First-principles data

Q: What does derived from AMSET without the carriers' screening of phonons (r²SCAN's bands fitted to HSE06's, with spin-orbit coupling), and from the phonons' Boltzmann equation (r²SCAN) give for ε-In2S3?
A: The dimensionless figure of merit at 600 K, optimized over hole concentration, with the phonon thermal conductivity scaled from 300 K is 0.287.

Task: estimate the derived from AMSET without the carriers' screening of phonons (r²SCAN's bands fitted to HSE06's, with spin-orbit coupling), and from the phonons' Boltzmann equation (r²SCAN+rVV10) result for tetragonal ZnIn2SnP4 (zinc indium tin phosphide) [I-42m].
Answer: dimensionless figure of merit at 600 K, optimized over hole concentration, with the phonon thermal conductivity scaled from 300 K 0.138